Calculated properties

rhombohedral SrPbSe2(11-20) surface (R-3m, no. 166), 8.7 Å film | HSE06 hybrid DFT | calculated Eg 2.52 eV
trigonal LiURuO6 (P-31c, no. 163) | r2SCAN meta-GGA | 6d orbital population per U atom (occupied states) 1.6 | VBM-referenced center of mass of the occupied U 6d partial DOS -3.90 eV | 5f orbital population per U atom (occupied states) 2.4 | VBM-referenced center of mass of the occupied U 5f partial DOS -2.40 eV | 4d orbital population per Ru atom (occupied states) 5.5 | VBM-referenced center of mass of the occupied Ru 4d partial DOS -4.20 eV
monoclinic Ti2MnIr (Pm, no. 6) | r2SCAN+DMFT at 600 K with a fixed double counting | share of the density of states projected onto magnetic ions at the poorer gap edge in dynamical mean-field theory (0 if there is no gap or a wide band sets it) 0.00 %
monoclinic BaMgSnTe3 (P21/m, no. 11) | HSE06 hybrid DFT | calculated Eg 2.05 eV
tetragonal YNi2IrB (P4/mmm, no. 123) | r2SCAN meta-GGA | interband ε2 at 3 eV 13 | interband ε2 at 5 eV 7.7
monoclinic La3Os2O10 (C2/m, no. 12) | r2SCAN meta-GGA | Os–O nearest-neighbor distance 1.90 Å | La–O nearest-neighbor distance 2.41 Å
tetragonal Ba5PtSe4 (I4/mmm, no. 139) | r2SCAN+rVV10 | constant-volume specific heat (Cv, 298 K) 0.204 kJ/(kg K)
cubic RbTe2O6 (Fd-3m, no. 227) | r2SCAN meta-GGA | calculated Eg 0.00 eV
perovskite CrPuO3 | r2SCAN+U | Cr–O nearest-neighbor distance 1.97 Å | Pu–O nearest-neighbor distance 2.36 Å
orthorhombic EuMg3Ge3 (Cmcm, no. 63) | r2SCAN meta-GGA | intraband plasma frequency 2.05 eV | root mean square (RMS) electron velocity on the Fermi surface 4.43 ×10⁵ m/s | ρ0λ product 57.7 ×10⁻¹⁶ Ω m² | smallest principal plasma frequency 0.73 eV | largest intraband plasma frequency 2.50 eV | electrical resistivity times electron mean free path (ρ·λ) for transport along the best axis 38.3 ×10⁻¹⁶ Ω m²
monoclinic KNa5H6 (C2/m, no. 12) | r2SCAN with spin–orbit coupling | spin-orbit-induced spin splitting in the valence band 0.00 meV | k-linear spin-splitting coefficient of the valence band 0.00 eV Å | CB spin splitting 0.00 meV | linear spin-splitting coefficient of the conduction band 0.00 eV Å
orthorhombic ZrRhPtCu (Pmmm, no. 47) | r2SCAN meta-GGA | calculated Eg 0.00 eV
orthorhombic BaZnGeSe4(010) surface (Ama2, no. 40), terminated by a half-occupied layer of Ba over Se, from the bulk band edges | HSE06 hybrid DFT | surface ionisation energy 4.51 eV
tetragonal ordered Cs0.8K0.2Au (P4/mmm, no. 123) | WC (remark: without LO-TO splitting) | maximum zone-center phonon frequency (no LO-TO splitting) 135 1/cm
cubic TiTa2Mo (F-43m, no. 216) | DFT (PBEsol) | electron-phonon resistivity at 300 K 22.0 μΩ cm
orthorhombic Fe2PdAl2B2 (Cmmm, no. 65) | HSE06 hybrid DFT | calculated Eg 0.00 eV